* Cd2Sn3O8 (C2/m), wavelength: 300, thickness: 2000, diameter: 80, bias: 5, gap: HSE06, bands: semilocal: HSE06, with r2SCAN's spin-orbit correction calculated bandgap of the photodiode absorber 2.91 eV
* monoclinic Ge4SiSe6 (Cc): HSE06, with r2SCAN's spin-orbit correction calculated bandgap of the photodiode absorber 1.71 eV
* monoclinic HgGaAlGeAs4 (Pc): HSE06, with r2SCAN's spin-orbit correction calculated bandgap of the photodiode absorber 0.82 eV
* rhombohedral Ba2Mg(BO3)2 (R-3m): HSE06, with r2SCAN's spin-orbit correction calculated bandgap of the photodiode absorber 6.55 eV
* tetragonal ZrO2 (P42/nmc): HSE06, with r2SCAN's spin-orbit correction calculated bandgap of the photodiode absorber 5.71 eV